DFT results

Ga2GeSe (space group I-42d) was studied in a learned potential, harmonic, at constant volume, on a structure that the potential relaxed and DFT didn't, where its harmonic heat capacity at 298 K by a learned potential equals 93.6 J/(mol K). ZnGeO2 (space group Pca21) was studied in PET-MAD, harmonic, at constant volume, on a structure that the potential relaxed and DFT didn't, where its harmonic heat capacity at 298 K by a learned potential equals 79.2 J/(mol K). Within a learned potential, harmonic, at constant volume, on a structure that the potential relaxed and DFT didn't, ZnTi3N2 (space group P63/mmc) (element: Zn, at: M) is found to have a harmonic heat capacity at 298 K by a learned potential of 116.4 J/(mol K). Na2Lu4Si8PN17 (space group Cm) was studied in a learned potential, harmonic, at constant volume, without any electrons' part, on a structure that the potential relaxed and DFT didn't, where its harmonic heat capacity at 298 K by a learned potential equals 499 J/(mol K). Sr2YAlO5 (space group P21/c) was studied in PET-MAD, harmonic, at constant volume, on a structure that the potential relaxed and DFT didn't, where its harmonic heat capacity at 298 K by a learned potential equals 179.1 J/(mol K). CsLiMgH4 (space group R3m) was studied in PET-MAD, harmonic, at constant volume, on a structure that the potential relaxed and DFT didn't, where its harmonic heat capacity at 298 K by a learned potential equals 99.4 J/(mol K). HoB6 (space group Pm-3m) (element: Ho) was studied in a learned potential, harmonic, at constant volume, without any electrons' part, on a structure that the potential relaxed and DFT didn't, where its harmonic heat capacity at 298 K by a learned potential equals 94.5 J/(mol K). FeZrF7 (space group Immm) was studied in PET-OMat, harmonic, at constant volume, on a structure that the potential relaxed and DFT didn't, where its harmonic heat capacity at 298 K by a learned potential equals 188.1 J/(mol K).